Calculated properties

formula & symmetry & system & theory & remark & result \\
\hline
Ca2SiS4 & Pnma & N on S's site, site 4c at 0.05 0.25 0.72 & r2SCAN with HSE06 band edges & - & no. of unpaired e⁻ (charge +2) 1; no. of unpaired e⁻ (charge +1) 0.00; no. of unpaired e⁻ (charge 0) 1; no. of unpaired e⁻ (charge -1) 0.00 \\
Bi(BF4)3 & P63/m & interstitial B & r2SCAN with HSE06 band edges & further charges may be stable & no. of unpaired e⁻ (charge +3) 0.00; no. of unpaired e⁻ (charge +2) 1; no. of unpaired e⁻ (charge +1) 0.00 \\
fergusonite LuNbO4 & C2/c & interstitial Lu & r2SCAN with HSE06 band edges & - & no. of unpaired e⁻ (charge +3) 0.00; no. of unpaired e⁻ (charge +2) 1; no. of unpaired e⁻ (charge +1) 0.00; no. of unpaired e⁻ (charge 0) 1; no. of unpaired e⁻ (charge -1) 0.00; no. of unpaired e⁻ (charge -2) 1 \\
AgIn2PSe2 & I-4m2 & N on Se's site & r2SCAN+rVV10 with HSE06 band edges & further charges may be stable & no. of unpaired e⁻ (charge 0) 1; no. of unpaired e⁻ (charge -1) 0.00 \\
ScAlCO & P6$_3$mc & Zr$_\text{Sc}$ & r2SCAN with HSE06 band edges & further charges may be stable & no. of unpaired e⁻ (charge +1) 0.00; no. of unpaired e⁻ (charge 0) 1 \\
YAgTe$_2$ & P$\bar{4}$2$_1$m & Te$_\text{i}$ & r2SCAN+rVV10 with HSE06 band edges & - & no. of unpaired e⁻ (charge 0) 0.00; no. of unpaired e⁻ (charge -1) 1; no. of unpaired e⁻ (charge -2) 0.00 \\
B-Ta2O5 & C2/c & interstitial Ag & r2SCAN with HSE06 band edges & further charges may be stable & no. of unpaired e⁻ (charge +2) 1; no. of unpaired e⁻ (charge +1) 0.00 \\
alpha-Ga4GeO8 & C2/m & Sb on Ge's site & r2SCAN with HSE06 band edges & further charges may be stable & no. of unpaired e⁻ (charge +1) 0.00; no. of unpaired e⁻ (charge 0) 1 \\
zinc-blende GeSi & F-43m & Ta on Ge's site & r2SCAN with HSE06 band edges & - & no. of unpaired e⁻ (charge +1) 0.00; no. of unpaired e⁻ (charge 0) 1; no. of unpaired e⁻ (charge -1) 2 \\
Y$_3$BiO$_7$ & P$\bar{1}$ & v$_\text{Bi}$, Wyckoff 1b, (x, y, z) = (0, 0, 0.5) & r2SCAN with HSE06 band edges & - & no. of unpaired e⁻ (charge +3) 0.00; no. of unpaired e⁻ (charge +2) 1; no. of unpaired e⁻ (charge +1) 0.00; no. of unpaired e⁻ (charge -1) 2; no. of unpaired e⁻ (charge -2) 1; no. of unpaired e⁻ (charge -5) 0.00 \\
Ba$_3$Sb$_2$O & Pbam & H$_\text{i}$ & r2SCAN+rVV10 with HSE06 band edges & - & no. of unpaired e⁻ (charge +1) 0.00; no. of unpaired e⁻ (charge 0) 1; no. of unpaired e⁻ (charge -1) 0.00 \\
Ba4TiN4 & P-1 & S on N's site, site 2i at 0.08 0.64 0.14 & r2SCAN with HSE06 band edges & further charges may be stable & no. of unpaired e⁻ (charge +1) 0.00; no. of unpaired e⁻ (charge 0) 1 \\
Tb$_3$WO$_6$(BO$_3$) & P6$_3$ & F$_\text{O}$, 6c lattice site at (0.2, 0.73, 0.67) in reduced coordinates & r2SCAN with HSE06 band edges & further charges may be stable & no. of unpaired e⁻ (charge +1) 0.00; no. of unpaired e⁻ (charge 0) 1 \\
B$_6$P & R$\bar{3}$m & Se$_\text{P}$ & r2SCAN with HSE06 band edges & further charges may be stable & no. of unpaired e⁻ (charge +1) 0.00; no. of unpaired e⁻ (charge 0) 1 \\
YAG (Y$_3$Al$_5$O$_{12}$) & Ia$\bar{3}$d & v$_\text{O}$ & r2SCAN with HSE06 band edges & further charges may be stable & no. of unpaired e⁻ (charge +2) 0.00; no. of unpaired e⁻ (charge +1) 1; no. of unpaired e⁻ (charge 0) 0.00 \\
wolframite InTaO$_4$ & - & Ti$_\text{Ta}$ & r2SCAN with HSE06 band edges & - & no. of unpaired e⁻ (charge +3) 0.00; no. of unpaired e⁻ (charge +2) 1; no. of unpaired e⁻ (charge +1) 0.00; no. of unpaired e⁻ (charge 0) 1; no. of unpaired e⁻ (charge -1) 0.00 \\
Al2SiO5 & Pnnm & F on O's site, site 4g at 0.08 0.14 0 & r2SCAN with HSE06 band edges & further charges may be stable & no. of unpaired e⁻ (charge +1) 0.00; no. of unpaired e⁻ (charge 0) 1 \\
LuBiO$_3$ & C2/c & v$_\text{Bi}$ & r2SCAN with HSE06 band edges & further charges may be stable & no. of unpaired e⁻ (charge +1) 2; no. of unpaired e⁻ (charge -1) 0.00; no. of unpaired e⁻ (charge -2) 1; no. of unpaired e⁻ (charge -3) 0.00 \\
MgZnSe2 & P3m1 & interstitial Se & r2SCAN+rVV10 with HSE06 band edges & - & no. of unpaired e⁻ (charge +2) 0.00; no. of unpaired e⁻ (charge +1) 1; no. of unpaired e⁻ (charge 0) 0.00; no. of unpaired e⁻ (charge -2) 0.00 \\
ZnTiF$_6$ & R$\bar{3}$ & H$_\text{i}$ & r2SCAN with HSE06 band edges & - & no. of unpaired e⁻ (charge +1) 0.00; no. of unpaired e⁻ (charge 0) 1; no. of unpaired e⁻ (charge -1) 0.00 \\
Mg$_6$Se$_5$S & C2/m & v$_\text{S}$ & r2SCAN with HSE06 band edges & further charges may be stable & no. of unpaired e⁻ (charge +2) 0.00; no. of unpaired e⁻ (charge +1) 1; no. of unpaired e⁻ (charge 0) 0.00 \\
RuPS & P21/c & F on S's site & r2SCAN with HSE06 band edges & - & no. of unpaired e⁻ (charge +1) 0.00; no. of unpaired e⁻ (charge 0) 1; no. of unpaired e⁻ (charge -1) 0.00 \\
Li$_2$In$_2$SiSe$_6$ & Cc & In$_\text{Li}$, 4a (0.21, 0.3, 0.67) & r2SCAN+rVV10 with HSE06 band edges & further charges may be stable & no. of unpaired e⁻ (charge +2) 0.00; no. of unpaired e⁻ (charge +1) 1; no. of unpaired e⁻ (charge 0) 0.00 \\
ZrSe$_3$ & P2$_1$/m & v$_\text{Zr}$ & r2SCAN+rVV10 with HSE06 band edges & - & no. of unpaired e⁻ (charge 0) 2; no. of unpaired e⁻ (charge -1) 1; no. of unpaired e⁻ (charge -2) 0.00 \\